Calculated properties

crystal & symmetry & case & expt. & theory & remark & result \\
\hline
tin(II) chloride fluoride & Pnma & - & - & r2SCAN+rVV10 & - & net moment 0.00 μB per atom \\
RuIr & P-6m2 & - & - & PBEsol & - & elastic Debye temperature 442.3 K \\
Ni$_2$Cs$_3$I$_7$ & Cm & - & - & r2SCAN+rVV10 & - & density 3.89 g/cm³; energy above competing phases 116 meV/atom; cohesive energy 2.81 eV/atom \\
titanium trialuminide & P4/mmm & - & TiAl3 (tI8, I4/mmm): bulk modulus = 105.6 GPa (polycrystal, average of single-crystal constants) & PBEsol & - & bulk modulus 96 GPa \\
TlBa2BiS4 & P2/c & - & - & r2SCAN+rVV10 & - & density-of-states mass of the electrons 1.38 mₑ; electron mass in the lightest direction 0.30 mₑ; electron mass in the heaviest direction 5.42 mₑ; electrons' distance to the next band at their edge 0.02 eV; density-of-states mass of the holes 1.08 mₑ; hole mass in the lightest direction 0.32 mₑ \\
PbAuRa$_2$ & Fm$\bar{3}$m & - & - & r2SCAN & - & volume 39.2 Å³ per atom \\
MoOsB & Pnma & - & - & r2SCAN & - & volume 11.9 Å³ per atom \\
cesium hexabromostannate & Fm$\bar{3}$m & - & - & PBE & - & calculated band gap 1.46 eV \\
GaIn$_3$Se$_3$S & P3m1 & Se$_{\mathrm{S}}^{0}$, simulation box of 32 atoms & - & PBE+D3(BJ) & - & calculated widest gap near the Fermi level 0.387 eV; calculated gap between filled and empty levels 0.387 eV \\
Bi$_3$LaO$_4$S$_2$ & C2/m & - & - & r2SCAN & - & volume 18.3 Å³ per atom \\
Re$_2$CeSi & Cmcm & - & - & PBE & - & calculated band gap 0.00 eV \\
AlGaScN$_3$ & P3m1 & - & - & PBEsol & - & energy of formation -1.18 eV per atom \\
CuZnGeSi2As5 & Cm & - & - & HSE06 & - & density 4.88 g/cm³; energy above competing phases 44 meV/atom \\
vanadium(II) chloride & Pnnm & - & - & r2SCAN+rVV10 & - & volume 20.5 Å³ per atom \\
Zn$_2$CdSb$_2$ & P$\bar{3}$m1 & - & - & PBEsol & - & lowest optical phonon at the zone centre (negative if imaginary) 47.84 cm⁻¹ \\
Sr2AgO2I2 & I4/mmm & element: O & - & a learned potential, harmonic, on a structure that the potential relaxed and DFT didn't & - & lowest optical phonon at Γ (negative if imaginary) by a learned potential 51 cm⁻¹; highest phonon at Γ without the LO shift by a learned potential 586 cm⁻¹; lowest phonon among the waves that double the cell (negative if imaginary) by a learned potential 21 cm⁻¹; most imaginary phonon (negative, or 0 if there is none) by a learned potential 0 cm⁻¹; top of the phonon spectrum by a learned potential 586 cm⁻¹; mean phonon frequency by a learned potential 169 cm⁻¹ \\
AgNaClBr & R3m & Br$_{\mathrm{Cl}}^{0}$, simulation box of 28 atoms & - & PW91 & - & calculated widest gap near the Fermi level 2.211 eV; calculated gap between filled and empty levels 2.211 eV \\
D023 InPd$_3$ & - & - & - & r2SCAN, from the optical spectrum & - & plasma energy of the free electrons 3.26 eV \\
TiMgLi$_2$O$_4$ & I$\bar{4}$m2 & - & - & r2SCAN & - & electronic permittivity by r2SCAN 4.44 \\
Sb$_4$S$_3$Te$_3$ & Cm & 2D sheet, 2 ML & - & PBE+D3(BJ) & - & cleavage energy 0.42 J/m² \\
BaCaZr$_{2}$O$_{6}$ & No. 121 & - & - & HSE06@PBE & - & calculated smallest direct gap 5.584 eV \\
PbCuLi$_2$ & F$\bar{4}$3m & - & - & PBEsol & - & lowest optical phonon at the zone centre (negative if imaginary) 124.9 cm⁻¹ \\
CuNdOTe & P4/nmm & - & - & PBE & 4f moments left out & net moment 0.00 μB per atom \\
Ni$_2$WTiB$_2$ & Pmn2$_1$ & - & - & r2SCAN & - & volume 10.2 Å³ per atom \\
Heusler InPd$_2$Mg & - & - & - & r2SCAN & - & energy of formation -0.70 eV per atom \\
PbBaO$_2$ & Cc & - & - & r2SCAN+rVV10 & - & density 7.89 g/cm³; cohesive energy 4.87 eV/atom \\
TaWO5(ClO2) & P-1 & - & - & r2SCAN+rVV10 & - & exfoliation energy 21.0 meV/Å² \\
Ru$_3$Zr$_3$SbAs$_2$ & P$\bar{6}$2m & - & - & r2SCAN & - & volume 17.3 Å³ per atom \\
Tl4SrV2O8 & R-3m & - & - & r2SCAN+rVV10 & - & calculated band gap 2.86 eV \\
HfTi2N3Cl3 & Aea2 & - & - & r2SCAN+rVV10 & - & volume 18.7 Å³ per atom \\
ScSiTe$_3$ & R$\bar{3}$ & - & - & r2SCAN+D4 & - & density 4.90 g/cm³; energy above competing phases -47 meV/atom \\
AuKTe$_2$ & P4/mbm & - & - & r2SCAN+rVV10 & - & volume 32.7 Å³ per atom \\